DFT results

DFT-PBEsol gives a 2D sheet of BiSb5Se9 (in-plane uniaxial ε = +2.4%, ⊥ shortest lattice translation) (remark: doubtful) a hole effective mass m_h* harmonically averaged over directions of 0.591 m0.
DFT (r2SCAN) predicts that Na2Te [Fm-3m] has a hole effective mass m_h* harmonically averaged over directions of 0.736 m0.
AM05 predicts that LaAsS3 [P2_1/m] has a hole effective mass m_h* harmonically averaged over directions of 0.681 m0.
LAK predicts that LuAlN2 [I4_1/amd] has a hole effective mass m_h* harmonically averaged over directions of 0.419 m0.